Simulation summary

At the rVV10 level, CuAuS2F2 in P2/m ((1,1) superlattice) shows an E_f of -0.67 eV atom⁻¹.
According to r²SCAN+rVV10, Sn6AsTe3Se2 in C2/m has an As 4p-band center vs. EF (occupied states) of -3.07 eV, a Te 5s orbital occupancy per atom of 1.8, a Te 5s-band center vs. EF (occupied states) of -11.42 eV, a Te 5p orbital occupancy per atom of 4.3, a Te 5p-band center vs. EF (occupied states) of -2.96 eV and a Se 4p orbital occupancy per atom of 4.5.
At the r²SCAN with HSE06's shift level, glassy SiN0.316 (mass density 2.615 g cm⁻³) (remark: a learned potential made the glass; this method failed a lab check: refractive index) shows a refractive index at a wavelength of 633 nm of 3.532.
At the r²SCAN level, CaFeCoSi2 (calcium iron cobalt silicide) in I-4m2 shows a DOS at EF of 0.49 per eV per atom.
At the HSE12 level, Ta5Rh intermetallic in P4/mmm shows an elastic stiffness constant C33 of 315.1 GPa, an elastic stiffness constant C44 of 93.22 GPa, a Poisson's ratio from the Hill-averaged bulk and shear moduli of 0.356, a polycrystalline P-wave velocity of 4.479 km/s, a shear sound speed (polycrystalline) of 2.119 km/s and a Debye temperature from elastic constants of 274.8 K.
According to GGA-PBEsol, ZnTa3B8 (zinc tantalum boride) in P6/mmm has a lowest optical phonon frequency at Γ (imaginary shown as negative) of -78.89 cm^-1.
According to GGA-PBEsol, Mg3SnS4 (magnesium tin sulfide) in P4/mmm (+3.6% shear deformation between [100] and [001]) has a lowest optical phonon frequency at Γ (imaginary shown as negative) of 63.77 cm^-1.
According to r²SCAN, cadmium selenide (0001) covered by dihafnium silicide has an interfacial energy γ of 0.08 J/m².
According to r²SCAN, vanadium monoboride in Pnma has an elastic modulus c11 of 553 GPa, an elastic modulus c12 of 150 GPa, an elastic modulus c13 of 139 GPa, an elastic modulus c22 of 641 GPa, an elastic modulus c23 of 87.8 GPa and an elastic modulus c33 of 636 GPa.
According to HSE06+SOC, conduction-band electrons in pyrite-type MgSe2 in Pa-3 has a S at carrier concentration 1e+18 cm⁻³ and T = 600 K of -709 uV/K, a S at carrier concentration 1e+19 cm⁻³ and T = 600 K of -511 uV/K, a S at carrier concentration 1e+20 cm⁻³ and T = 600 K of -315 uV/K and a S at carrier concentration 1e+21 cm⁻³ and T = 600 K of -136 uV/K.
At the r²SCAN level, Ca3Pd4Bi2 in C2/m shows an electric field gradient (EFG) Vzz at bismuth nuclei of -21.1 ×10²¹ V/m², an EFG asymmetry parameter η at the Bi site of 0.28, a magnitude of e²qQ/h at the Bi site of 216 MHz and a highest nuclear quadrupole resonance frequency of bismuth of 35.7 MHz.
According to r²SCAN, FeCo5Zn2B2 (iron cobalt zinc boride) in P4/mbm has a Fe 3d orbital occupancy per atom of 6.6, a Fe 3d-band center vs. EF (occupied states) of -3.23 eV, a Co 3d orbital occupancy per atom of 7.9, a Co 3d-band center vs. EF (occupied states) of -2.12 eV, a Zn 3d orbital occupancy per atom of 10 and a Zn 3d-band center vs. EF (occupied states) of -7.30 eV.